First-principles data

KIr₂As₂ (I4/mmm) was studied in r2SCAN, where its zz component of the K electric-field-gradient tensor in its principal axis system equals -1.22 ×10²¹ V/m², its asymmetry parameter of the electric field gradient at K equals 0.00, its abs(CQ) for K equals 1.77 MHz, its max. NQR freq. (K) equals 0.887 MHz, its zz component of the As electric-field-gradient tensor in its principal axis system equals -7.03 ×10²¹ V/m² and its asymmetry parameter of the electric field gradient at As equals 0.00.
BaCaTi2N4 (P4mm) was studied in r2SCAN, where its zz component of the Ba electric-field-gradient tensor in its principal axis system equals 11.1 ×10²¹ V/m², its asymmetry parameter of the electric field gradient at Ba equals 0.00, its abs(CQ) for Ba equals 63.5 MHz, its max. NQR freq. (Ba) equals 31.7 MHz, its zz component of the Ca electric-field-gradient tensor in its principal axis system equals 1.66 ×10²¹ V/m² and its asymmetry parameter of the electric field gradient at Ca equals 0.00.